First-principles data

BeB2 [F-43m, No. 216] / diffusion Monte Carlo on cohesion (with LDA's fixed nodes, against r2SCAN) / correction by diffusion Monte Carlo to the cohesive energy -0.30 eV per atom
BaMg2Sb2 [P-3m1, No. 164] / diffusion Monte Carlo on cohesion (with LDA's fixed nodes, against r2SCAN) / correction by diffusion Monte Carlo to the cohesive energy -0.10 eV per atom
Be3P2 [P42/nmc, No. 137] / diffusion Monte Carlo on cohesion (with LDA's fixed nodes, against r2SCAN) / correction by diffusion Monte Carlo to the cohesive energy -0.31 eV per atom
RbSb2Se4 [P-1] / diffusion Monte Carlo on cohesion (with LDA's fixed nodes, against r2SCAN+rVV10) / correction by diffusion Monte Carlo to the cohesive energy -0.12 eV per atom
wurtzite-derived Mg2SbN3 / diffusion Monte Carlo on cohesion (with LDA's fixed nodes, against r2SCAN+rVV10) / correction by diffusion Monte Carlo to the cohesive energy -0.06 eV per atom
β-TeO3 / diffusion Monte Carlo on cohesion (with LDA's fixed nodes, against r2SCAN) / correction by diffusion Monte Carlo to the cohesive energy -0.37 eV per atom